DFT results

When Cs<sub>2</sub>InSnF<sub>6</sub> (Fm-3m, No. 225) is calculated with PBEsol, the magnetic moment is 0.00 μB/formula unit. When Cs2Zn3S4 (C2/c) is calculated with HSE06, the net moment per formula unit is 0.00 μB. When BiCu<sub>2</sub>O<sub>4</sub> (I4<sub>1</sub>/a, No. 88) is calculated with r²SCAN+rVV10, the total spin moment is 0.00 μB per formula unit. When Ag<sub>2</sub>CrF<sub>6</sub> (P4<sub>2</sub>/mnm, No. 136) is calculated with r²SCAN+U, the total spin moment is 2.00 μB/formula unit. When TaW<sub>2</sub>Ni<sub>2</sub>C<sub>3</sub> (I4/mmm, No. 139) is calculated with r2SCAN, the magnetic moment per formula unit is 0.00 μB. When SrMnSn (P4/nmm) is calculated with r²SCAN+rVV10, the total spin moment is 0.00 μB/formula unit. When RuPt<sub>4</sub>Ni<sub>3</sub> (I4/mmm, No. 139) is calculated with LDA (remark: another spin order may be lower), the net magnetic moment is 1.51 μB/formula unit. When GeFe<sub>2</sub>O<sub>4</sub> (Fd-3m, No. 227) is calculated with optB86b-vdW (remark: other calculations of this phase find no net moment), the total spin moment is 8.00 μB/formula unit. When CsPdFeF<sub>5</sub> (Imma, No. 74) is calculated with r2SCAN, the total spin moment is 0.00 μB per formula unit. We ran PBEsol on FeSc<sub>2</sub>Ge<sub>2</sub> (Immm, No. 71) and found that its net moment is 0.31 μB per formula unit. We ran r2SCAN on LaCeTh2N4 (P2/m) and found that its magnetic moment per formula unit is 0.00 μB. We ran r2SCAN on Sc8CoNi2 (C2/m) (remark: the magnetic order is undecided) and found that its net magnetic moment per formula unit is 0.17 μB. We ran HSE06 on MgZnPBr (Pna2<sub>1</sub>, No. 33) and found that its magnetic moment is 0.00 μB/formula unit. We ran r²SCAN+rVV10 on La4AsS3 (I4/mmm) and found that its magnetic moment is 0.00 μB/formula unit. When MnZn<sub>2</sub>Ga<sub>2</sub>P<sub>4</sub> (P3m1, No. 156) is calculated with r²SCAN+rVV10, the magnetic moment per formula unit is 0.00 μB. When Sc<sub>3</sub>AsTe (P2<sub>1</sub>/m, No. 11) is calculated with r²SCAN+rVV10 (remark: the magnetic order is undecided), the total spin moment is 0.00 μB/formula unit.